DFT results

Sr2UCoO6 (space group Fm-3m)
functional: PBEsol+U
remark: another spin order may be lower
magnetic moment per formula unit: 3.0 μB

InTiTaO6 (space group P21/c)
functional: HSE06
magnetic moment: 0.00 μB/formula unit